DFT results

compound & symmetry & system & method & remark & result \\
\hline
Ir2Si3 & P63/mmc & - & DFT-r2SCAN & - & rms Fermi velocity 8.25 10⁵ m/s; ω$_{p}$,a 6.48 eV; ω$_{p}$,b 6.48 eV; Drude plasma frequency for E ∥ c 4.34 eV \\
Ca$_{2}$IrB & R3m, no. 160 & Ga$_{B}$ defect, site fraction 1/13 & r2SCAN+SOC & doubtful: it includes the strain energy of another functional's geometry & substitution energy E$_{sub}$ -0.5 eV \\
PbSb$_{4}$S$_{7}$ & P$\bar{3}$m1, no. 164 & - & r2SCAN with the gap of HSE06, with independent particles & - & thin-film extinction coefficient (k) at λ = 193 nm 1.86; refractive index n of the film at 193 nm 1.12 \\
Y$_{2}$CoPdAl$_{4}$ & Amm2, no. 38 & - & DFT-r2SCAN & - & ε$_{2}$ at 0.5 eV excluding the intraband (Drude) term 51; ε$_{2}$ at 0.75 eV excluding the intraband (Drude) term 33; ε$_{2}$ at 1 eV excluding the intraband (Drude) term 20; ε$_{2}$ at 1.25 eV excluding the intraband (Drude) term 22; ε$_{2}$ at 1.5 eV excluding the intraband (Drude) term 26; ε$_{2}$ at 2 eV excluding the intraband (Drude) term 18 \\
Li$_{2}$BiCo$_{3}$O$_{8}$ & P4$_{3}$32, no. 212 & nonmagnetic calculation & r2SCAN+U & - & bulk modulus 142 GPa \\
Ba$_{2}$Sr$_{3}$Ca$_{6}$ & Immm, no. 71 & - & DFT-r2SCAN & - & ρλ along the worst axis 69.8 ×10⁻¹⁶ Ω m² \\
LaCr$_{6}$S$_{8}$ & R$\bar{3}$, no. 148 & - & DFT-HSE06 & - & theoretical E$_{g}$ 0.2 eV \\
Sr2AlGe3 & Pnma & - & DFT-r2SCAN & - & elastic constant C$_{44}$ 35.4 GPa; elastic constant C$_{55}$ 37.0 GPa; elastic constant C$_{66}$ 34.9 GPa \\
Rb$_{2}$IrBr$_{2}$F$_{4}$ & I4/mmm, no. 139 & - & r2SCAN shifted to the HSE06 gap & - & theoretical E$_{onset}$ − E$_{g}$ 3.00 eV; direct optical absorption onset E$_{onset}$ at 10 μm⁻¹ 4.98 eV; absorption coefficient at 589 nm from direct transitions 0.30 per μm; limiting efficiency of a 0.5-micrometre-thick solar cell based on the direct absorption spectrum 3.9 % \\
Ni$_{10}$GeB$_{3}$ & Fm$\bar{3}$m, no. 225 & - & DFT-r2SCAN & - & λ at the reflectance dip 450 nm; dip reflectance 45 % \\
manganese bismuth telluride & R$\bar{3}$m, no. 166 & Bi and Mn on each other's sites, charge: 0 & r2SCAN+rVV10 & - & total energy change on exchanging the positions of two nearby atoms 0.37 eV \\
Mg3Ta6O11 & P-3m1 & temperature: 300 & DFT-r2SCAN & - & lattice thermal conductivity along the c axis at 300 K (BTE, r2SCAN) 13.77 W/m-K \\
YZr$_{2}$Zn$_{2}$ & Cmcm, no. 63 & - & DFT-r2SCAN & - & minimum zirconium–zinc bond distance d$_{min}$ 2.83 Å; minimum yttrium–zinc bond distance d$_{min}$ 2.98 Å \\
KLi$_{2}$BiS$_{4}$ & I$\bar{4}$2m, no. 121 & - & DFT-PBEsol & - & min. optical phonon freq. at Γ (imag. as negative) 78.50 1/cm \\
Ga$_{3}$AlP$_{2}$As$_{2}$ & P3m1, no. 156 & - & WC & - & average volume per atom 22 Å3/atom \\
Mo$_{2}$SiSe$_{2}$S$_{4}$ & C2/m, no. 12 & - & Boltzmann equation in r2SCAN+rVV10 & - & off-diagonal share of the lattice thermal conductivity at 300 K from r2SCAN Boltzmann transport 1.00 %; ratio of maximum to minimum directional lattice thermal conductivity at 300 K from the Boltzmann transport equation with the r2SCAN functional 36.05; smallest principal value of the lattice thermal conductivity tensor at 300 K from the Boltzmann transport equation with r²SCAN 1.40 W/m-K; mean phonon Γ/ω at 300 K (r2SCAN BTE) 0.50 %; average lattice thermal conductivity at 300 K (r2SCAN, dispersion-corrected for layered and chain structures) 31.5 W/m-K \\